Simulation summary

Q: What does r2SCAN give for high-temperature cubic Ni₃Sn?
A: The plasma energy is 5.99 eV, the rms Fermi velocity ⟨v_F²⟩^(1/2) is 5.16 ×10⁵ m/s and the ρ·λ is 7.11 ×10⁻¹⁶ Ω m².

Q: What does r2SCAN give for WPt₁₂In₃ (P4/mmm)?
A: The plasma energy is 2.45 eV, the rms Fermi velocity ⟨v_F²⟩^(1/2) is 2.74 ×10⁵ m/s, the ρ·λ is 25.6 ×10⁻¹⁶ Ω m², the min. plasma freq. is 2.01 eV, the max. plasma freq. is 2.65 eV and the resistivity–mean free path product along the best axis is 21.8 ×10⁻¹⁶ Ω m².

Task: estimate the r2SCAN result for SrZnIn₂Sn (I4mm) (remark: metallic, and in good metals electrons carry most of the heat).
Answer: electron thermal conductivity ke at room temperature (WF law) 21 W/m-K, ratio of bulk modulus to shear modulus 2.38, compressional wave velocity 3.39 km s⁻¹, shear-wave speed cs 1.76 km s⁻¹, Debye velocity 1.97 km s⁻¹, Debye temperature 196 K and minimum lattice contribution to the thermal conductivity 0.43 W/m-K

Q: What does r2SCAN+rVV10 with HSE06 band edges give for tellurium on the zinc site (Te_Zn) in cubic ZnTe?
A: The double acceptor level (−/2−) above Ev is 1.50 eV and the double acceptor level (−/2−) below Ec is 0.82 eV.

Q: What does r2SCAN+rVV10 give for C₂H₈N₂O₃Pt (P2₁2₁2₁)?
A: The E above hull is 135 meV atom⁻¹, the cohesive energy of the solid is 4.22 eV per atom, the mass density is 3.66 g/cm3 and the formation enthalpy with spin-orbit coupling is -0.567 eV per atom.

Q: What does rSCAN give for Zn₂Sn₂Ge₂P₂BiAs (P1) ((1,1) superlattice) (remark: doubtful: it includes the strain energy of another functional's geometry)?
A: The ΔEf is 0.0 eV per atom.

Task: estimate the vdW-DF2 result for a neutral Si vacancy (site 7 of 8) in SnGe2Si4 (Imm2) (28-atom cell, from the pure elements) (remark: doubtful: it includes the strain energy of another functional's geometry).
Answer: formation energy E_f 1.1 eV

Q: What does r2SCAN give for Zr₃Pd₄As₄ (I-42m)?
A: The effective mass of electrons is 0.43 m₀.